Calculated properties

Calculations on Ta<sub>3</sub>W<sub>2</sub>C<sub>5</sub> (space group No. 12) with DFT (PBEsol) yield a unit cell volume of 213.4 Å³ and a number of formula units Z of 2.

With r2SCAN+rVV10, we obtain for kawazulite (Bi<sub>2</sub>Te<sub>2</sub>Se) a unit cell volume (hexagonal axes) of 495.9 Å³ and a number of formula units Z of 3.